PET-OMAD-S (machine-learned potential) predicts that TiGe in #164 has a unit-cell volume of 66.69 Å³ and a number of formula units Z of 2.
LAK gives Ga2InB2N5 in #119 a unit-cell volume of 198.2 Å³ and a number of atoms in the cell of 20.
HISS gives Pb2SnSi in #160 a volume of the conventional unit cell (hexagonal axes) of 794.5 Å³ and a number of formula units Z of 6.
MACE-MPA-0 (machine-learned potential) predicts that Pt2NdSi2 in #139 has a volume of the unit cell (Z = 2) of 179.1 Å³.
GGA-PBE gives AlYN2 in #12 a cell volume of 226.8 Å³ and a number of atoms in the cell of 16.
PBE+D3(BJ) gives SrBaNaO6Cl in #216 a unit cell volume (40 atoms) of 499.7 Å³.
r2SCAN meta-GGA predicts that Fe2IrGa in F-43m has a unit cell volume (Z = 4) of 207.4 Å³.
optB88-vdW predicts that NbSbF in R3m has a conventional cell volume (hexagonal axes, 9 atoms) of 177.1 Å³ and a volume per atom of 19.68 Å³.
r2SCAN meta-GGA predicts that Mg3Sr2S5 in #12 has a unit-cell volume of 877.2 Å³ and a number of formula units Z of 4.
r2SCAN meta-GGA predicts that Cd3Pd5 in #65 has a conventional cell volume of 262.6 Å³, a number of formula units Z of 2 and a volume per atom of 16.41 Å³.
PBEsol+D3(BJ) gives MgCdS2 in P-4m2 a unit cell volume of 93.08 Å³ and a number of formula units Z of 1.
PBE+D3(BJ) predicts that chalcopyrite zinc germanium diarsenide has a unit cell volume (Z = 4) of 361.4 Å³.
GGA-PBEsol gives Ba in I4/mmm a cell volume V of 116.7 Å³ and a number of atoms in the cell of 2.
HSE06 hybrid DFT gives HgAg2SiS3Te in #8 a unit cell volume of 394.0 Å³ and a number of atoms in the cell of 16.
GGA-PBEsol gives Ti2NbWC3 in Cm a unit cell volume (Z = 2) of 159.6 Å³.
DFT-LDA predicts that TiC (titanium(IV) carbide) in #156 has a unit cell volume (Z = 3) of 64.39 Å³.
r2SCAN meta-GGA gives BaTiP2 in P4/nmm a conventional cell volume of 205.1 Å³ and a number of formula units Z of 2.
r2SCAN meta-GGA predicts that IrMgSi2 in #63 has a cell volume of 244.2 Å³ and a number of formula units Z of 4.
r2SCAN meta-GGA gives CrKP2S7 in #5 a cell volume V of 528.9 Å³, a number of atoms in the cell of 22 and a volume per atom of 24.04 Å³.
r2SCAN meta-GGA gives Pt2YBaP2 in #164 a conventional cell volume of 129.2 Å³ and a number of atoms in the cell of 6.
r2SCAN+rVV10 predicts that Cd5Se4S in R3m has a unit cell volume (hexagonal axes, 30 atoms) of 830.7 Å³.
r2SCAN meta-GGA predicts that Pb4Pt3RhLa2 in #115 has a volume of the conventional unit cell of 242.1 Å³, a number of formula units Z of 1 and a volume per atom of 24.21 Å³.
vdW-DF3-opt2 gives Ag2KPS4 in #121 a cell volume V of 354.4 Å³ and a number of formula units Z of 2.
GGA-PBEsol predicts that SnBaO2 in #14 has a unit cell volume of 310.7 Å³, a number of formula units Z of 4 and a volume per atom of 19.42 Å³.